formula, space group, system, functional, remark, result
CsCuTe3, C2/c, (130) face, r2SCAN+rVV10, -, surface energy 0.28 J/m2
PdN2Se, Cmcm, -, r2SCAN+rVV10, -, wavelength (dip in reflectance) 520 nm; reflectance (dip in reflectance) 18 %
HfSn4Se10, P-3m1, "+1.5% biaxial strain parallel to (0001), zero out-of-plane strain", r2SCAN+D3(BJ), -, "hole mass (harmonic mean over directions) 0.814 m_e; energy relative to the unstrained cell 4.923 meV/atom; mean in-plane stress, positive in tension 2.010 GPa"
SrRhPdAl5, Imm2, -, r²SCAN, -, mean Bader basin volume (Sr) 19.1 Å³; mean Bader basin volume (Rh) 36.4 Å³; mean Bader basin volume (Pd) 34.3 Å³; mean Bader basin volume (Al) 12.1 Å³
Na2CeInTe4, P2/m, -, r2SCAN+rVV10, -, net moment 0.00 μB/atom
MnAgZn, P4/nmm, -, r²SCAN, -, mean Bader charge (Mn) 0.22 e; mean Bader charge (Ag) -0.13 e; mean Bader charge (Zn) -0.09 e
Sc3Mn2Ga9, Immm, -, r²SCAN, -, field gradient Vzz (Mn) -2.18 ×10²¹ V/m²; field gradient's asymmetry (Mn) 0.53; quadrupole coupling size (Mn) 17.4 MHz; highest NQR line (Mn) 4.98 MHz
BaPd(PO4)2, C2/m, "Cr dopant on a Pd site (CrPd), reservoirs: phases into which the host would decompose", r2SCAN with HSE06 band edges, further charges may be stable, formation energy with Fermi level at valence band top (charge +2) -0.90 eV; formation energy with Fermi level at valence band top (charge +1) -0.95 eV; formation energy with Fermi level at valence band top (charge 0) -0.05 eV; formation energy with Fermi level at valence band top (charge -1) 1.86 eV
A15 Nb3Au, -, (110)-plane biaxial strain: +1%, HSE, -, lowest optical phonon at the zone centre (negative if imaginary) 66.76 cm⁻¹
Na8Ga2O7, P2_1/c, "O vacancy (VO), 4e (0.04, 0.65, 0.61)", r2SCAN with HSE06 band edges, further charges may be stable, zero phonon line (electron capture at charge +2) 2.02 eV; relaxation energy (electron capture at charge +2) 1.17 eV; mean phonon energy (electron capture at charge +2) 32 meV; lower bound on the Huang Rhys factor (electron capture at charge +2) 35.9; classical barrier to nonradiative capture (electron capture at charge +2) 0.15 eV; emission peak if radiative (electron capture at charge +2) 0.85 eV
Co2NiPtN, P4/mmm, -, r²SCAN, -, mean interband ε2 from 800 to 2500 nm 38
K3BiCl6, P2_1/c, -, r2SCAN+rVV10, -, calculated least direct gap 4.64 eV; calculated band gap with spin-orbit coupling 3.41 eV